Sr4BiNTe (space group I4mm, tetragonal) by r2SCAN+rVV10, harmonic -> ratio of the lowest phonon gap's upper edge to its lower (1 if there is no gap) by r2SCAN 1.33, zero-point energy by r2SCAN 24.8 meV per atom, vibrational entropy at 298 K by r2SCAN 292.6 J/(mol K)
barium disulfide (BaS2) (space group I4/mcm, tetragonal), element: Ba by r2SCAN, harmonic -> ratio of the lowest phonon gap's upper edge to its lower (1 if there is no gap) by r2SCAN 2.14, zero-point energy by r2SCAN 30.8 meV per atom, vibrational entropy at 298 K by r2SCAN 109.8 J/(mol K), mean frequency of Ba's vibrations by r2SCAN 87 cm⁻¹, mean force constant of Ba by r2SCAN 71 N/m, root-mean-square displacement of Ba along one axis at 0 K by r2SCAN 0.0409 Å